Computed values

Within r²SCAN+rVV10, Li4Rh2Cd3Sn (R3m) is found to have a total spin moment per formula unit of 0.00 μB.
Within HSE06 hybrid DFT, Co2RhAl3 (P4/mmm) (remark: other calculations of this phase find no net moment) is found to have a magnetic moment per formula unit of 0.97 μB.
Within DFT (PBEsol), HfZrVTiO8 (Pm) (remark: another spin order may be lower) is found to have a magnetic moment of 1.00 μB per formula unit.
SrCaLaFe3O9 (P3m1) was studied in r2SCAN meta-GGA (remark: another spin order may be lower), where its total magnetic moment equals 11.84 μB per formula unit.
Within r²SCAN+rVV10, orthorhombic beryllium silicon nitride is found to have a magnetic moment per formula unit of 0.00 μB.
NaBeSbF6 (P21) was studied in r2SCAN meta-GGA, where its magnetic moment per formula unit equals 0.00 μB.
Fe3VO6 (R3) was studied in r2SCAN meta-GGA, where its total magnetic moment equals 3.0 μB per formula unit.
Gd3Ni6Sn2 (Im-3m) was studied in r2SCAN meta-GGA (remark: the magnetic order is undecided), where its net moment per formula unit equals 0.8 μB.
Within r2SCAN meta-GGA, K2PtH4 (P42/mnm) is found to have a magnetic moment of 0.00 μB per formula unit.
Within optB88-vdW, RbFeMo2O8 (rubidium iron molybdate) (P-3m1) (remark: in its own antiferromagnetic order) is found to have a total magnetic moment per formula unit of 0.00 μB.
Within DFT (PBE), NaBO2 (Fd-3m) is found to have a total magnetic moment of 0.00 μB/formula unit.
Within r2SCAN meta-GGA, Ti2CoCuSn2 (P-4m2) is found to have a magnetic moment per formula unit of 0.00 μB.
Within BEEF-vdW, TiMnO4 (P21/c) is found to have a net magnetic moment of 0.00 μB per formula unit.
Within r²SCAN+rVV10, Cd14TiTe16 (P-421m) is found to have a total magnetic moment per formula unit of 0.00 μB.
Tl2C2O5 (C2/c) was studied in r²SCAN+rVV10, where its M_tot per f.u. equals 0.00 Bohr magnetons.
Zn24Be7SiTe32 (P-43m) was studied in HSEsol, where its total magnetic moment equals 0.00 μB/formula unit.
Ba2LuBiO6 (R-3) was studied in r2SCAN meta-GGA, where its magnetic moment per formula unit equals 0.00 μB.
Within r2SCAN meta-GGA, Sr2Y2O5 (C2/m) is found to have a magnetic moment per formula unit of 0.00 μB.
Within DFT (PBEsol), Ba2FeLi (R3m) is found to have a total magnetic moment of 0.00 μB per formula unit.
Cs4ZnO3 (Aea2) was studied in r2SCAN meta-GGA, where its magnetic moment equals 0.00 μB per formula unit.
Pu2Pt3 (Cmce) was studied in r2SCAN meta-GGA, where its magnetic moment equals 0.00 μB per formula unit.
Within r²SCAN+rVV10, PdNi2Ga (P4/mmm) is found to have a net moment per formula unit of 0.92 μB.
Within HSE06 hybrid DFT, NaAuF2 (P6222) is found to have a magnetic moment of 0.00 μB/formula unit.
Within r²SCAN+rVV10, Ca2ZrTe4 (Pbam) is found to have a magnetic moment per formula unit of 0.00 μB.
Li2Cr2CO2 (R-3m) was studied in r2SCAN meta-GGA, where its net magnetisation equals 0.00 μB per formula unit.
Within PBEsol+D3(BJ), CdCuGeSiO6 (R3) (remark: another spin order may be lower) is found to have a total magnetic moment per formula unit of 1.0 μB.
normal spinel manganese gallium oxide was studied in WC (remark: not the ground state), where its magnetic moment equals 5.00 μB/formula unit.
Within r²SCAN+U, Ba6Y3Cu6Co3O22 (P2/m) is found to have a magnetic moment of 0.00 μB per formula unit.
Ti2Co2Pd2GaAl (P-4m2) was studied in AM05 (remark: another spin order may be lower), where its net magnetic moment equals 0.71 μB per formula unit.
WSe5 (P21) was studied in r²SCAN+rVV10, where its M_tot per f.u. equals 0.00 Bohr magnetons.
Within DFT (PBEsol), Mn3Sn (I4/mmm) (remark: another spin order may be lower) is found to have a magnetic moment per formula unit of 0.98 μB.
perovskite InCrO3 was studied in r²SCAN+U, where its magnetic moment equals 0.00 μB per formula unit.